- BaCdOPo in P63mc: PET-MAD-S 1.6 (machine-learned potential) cell volume 232.3 Å³, number of atoms in the cell 8, volume per atom 29.03 Å³
- PdGe in P213: r2SCAN cell volume 125.7 Å³, number of atoms in the cell 8
- FeV2S4 in C2/m: r2SCAN cell volume 233.0 Å³, number of formula units Z 2, volume per atom 16.64 Å³
- Ti4ZnC2Sb in P-6m2: PBEsol cell volume 111.8 Å³, number of formula units Z 1
- Hg2Al3GaSe4 in Cm: r2SCAN cell volume 558.8 Å³, number of formula units Z 2
- Zr3Cu2In in P4/mmm: PBEsol cell volume (6 atoms) 109.4 Å³, volume per atom 18.24 Å³
- Hf2TaSe3Te3 in P3m1: rVV10 cell volume 245.8 Å³, number of formula units Z 1
- Zr3Cu3AuPb2 in P-62m: PBEsol cell volume (9 atoms) 166.8 Å³, volume per atom 18.54 Å³
- Ga4TeSe2S in P3m1: r2SCAN+rVV10 cell volume 201.4 Å³, number of atoms in the cell 8, volume per atom 25.18 Å³
- Sr2AgSn3 in Cm: HSE06 cell volume (12 atoms) 350.8 Å³
- Mo8O15 in Pmm2: r2SCAN+U cell volume 278.1 Å³, number of atoms in the cell 23
- Na4HgP2 in R-3m: PBEsol cell volume (hexagonal axes) 544.6 Å³, number of atoms in the cell 21
- Fr3PaF8 in I4/mmm: r2SCAN cell volume (24 atoms) 564.0 Å³
- NbV3Se8 in C2/m: PBEsol cell volume (Z = 2) 458.7 Å³, volume per atom 19.11 Å³
- Hg2Zn3Te3Se2 in Cm: PET-OMat-S (machine-learned potential) cell volume 599.8 Å³, number of formula units Z 2
- BaMgSi2O6 in I4/m: r2SCAN cell volume (Z = 4) 563.2 Å³